Simulation summary

At the r²SCAN+rVV10 level, VAl2Te4 [P-3m1] shows a bulk modulus K of 31 GPa.
According to r²SCAN, L10 IrMn [P4/mmm] has a bulk modulus K of 225 GPa.
At the r²SCAN level, Pt6Sr2BAs [I4mm] shows a bulk modulus K of 133 GPa.
At the r²SCAN+rVV10 level, Mg3LaSb3 [R-3] shows a bulk modulus K of 43 GPa.
According to r²SCAN+rVV10, In3AgSb2Te2 [P-4m2] has a bulk modulus K of 45 GPa.
According to r²SCAN+U, WScF6 [R-3] has a bulk modulus K of 12 GPa.
At the r²SCAN level, Ti8AgZn3 [P4/mmm] shows a bulk modulus K of 122 GPa.
At the r²SCAN level, Ni4Mg6Li29 [I4/mmm] shows a bulk modulus K of 19 GPa.
At the r²SCAN level, Sc4TeSe3 [Pmmm] shows a bulk modulus K of 81 GPa.
At the rVV10 level, TiSn2Se6 [P-31m] shows a bulk modulus K of 38 GPa.
According to r²SCAN, Zn4Cu3MgLa2 [P-4m2] has a bulk modulus K of 71 GPa.
According to HSE12s, Cd3Be2STe4 [Imm2] has a bulk modulus K of 50 GPa.